DFT results

## P4/nmm HfSiS(001) on F-43m BeS(100)
r2SCAN+rVV10 results
remark: this method failed a lab check: work of separation
work of separation W_sep: 0.78 J m-2

## tetragonal MgF2(110)/tetragonal LaCuOS(001) junction
r2SCAN+rVV10 results
work of separation W_sep: 0.492 J m-2
shortest interatomic distance across the interface: 2.02 Å
interfacial dipole: 0.355 eV

## rhombohedral KLuS2(10-14)/cubic GaP(110) junction
r2SCAN+rVV10 results
work of separation W_sep: 0.666 J m-2
shortest interatomic distance across the interface: 2.39 Å
interfacial dipole: -1.47 eV

## cubic LaPt2(111)/tetragonal Pt3Ge(101) junction
r2SCAN+rVV10 results
work of separation W_sep: 3.65 J m-2
shortest interatomic distance across the interface: 2.60 Å
work function difference (LaPt2 minus Pt3Ge): -1.96 eV

## P42/mmc PtS(100) on P-62m CaAgAs(0001)
r2SCAN+rVV10 results
work of separation W_sep: 1.94 J m-2
shortest interatomic distance across the interface: 2.41 Å
interfacial dipole: 2.36 eV

## tetragonal HfH2(101)/tetragonal BaSe3(100) junction
r2SCAN+rVV10 results
remark: this method failed a lab check: work of separation
work of separation W_sep: 2.18 J m-2

## Cmcm Fe3Al2Si4(001) on P-3m1 HfS2(0001)
r2SCAN+rVV10 results
remark: this method failed a lab check: work of separation
work of separation W_sep: 1.33 J m-2

## cotunnite-type BaH2(001)/trigonal La2O3(0001) junction
r2SCAN+rVV10 results
work of separation W_sep: 0.94 J m-2
shortest interatomic distance across the interface: 2.56 Å
interfacial dipole: -1.09 eV

## R-3c Al2O3(11-23) on Pna21 CdP2(100)
r2SCAN+rVV10 results
work of separation W_sep: 0.744 J m-2
shortest interatomic distance across the interface: 2.23 Å
interfacial dipole: 0.127 eV

## Na(110) on TaB(101) (CrB structure)
r2SCAN+rVV10 results
work of separation W_sep: 1.36 J m-2
adhesion energy Wad (capped at twice the metal's surface energy): 0.53 J m-2
wetting angle: 0 °
interfacial spacing d: 2.24 Å

## P63/mmc C(0001) on R-3 MgPdF6(21-3-2), fit 2
r2SCAN+rVV10 results
remark: this method failed a lab check: work of separation
work of separation W_sep: 0.346 J m-2

## P63/mmc Nb4AlC3(0001) on Cm AlGa3N4(010) [wurtzite (11-20)]
r2SCAN+rVV10 results
remark: this method failed a lab check: work of separation
work of separation W_sep: 2.91 J m-2

## α-Al(100)/cubic Ti2C(100) junction
r2SCAN+rVV10 results
work of separation W_sep: 2.85 J m-2
shortest interatomic distance across the interface: 2.04 Å
work function difference (Al minus Ti2C): 0.542 eV

## monoclinic Cu2GeSe3(010)/cubic CdF2(110) junction
r2SCAN+rVV10 results
work of separation W_sep: 0.911 J m-2
shortest interatomic distance across the interface: 1.82 Å
interfacial dipole: 0.883 eV

## Al(111) deposited on rock salt-structured SrO(001)
r2SCAN+rVV10 results
remark: this method failed its lab check
work of separation W_sep: 0.93 J m-2
adhesion energy Wad (capped at twice the metal's surface energy): 0.93 J m-2
wetting angle: 96 °

## P4/mbm Mo3B2(100) on Pm-3m ZrIr3(100)
r2SCAN+rVV10 results
work of separation W_sep: 5.78 J m-2
shortest interatomic distance across the interface: 2.13 Å
work function difference (Mo3B2 minus ZrIr3): -0.60 eV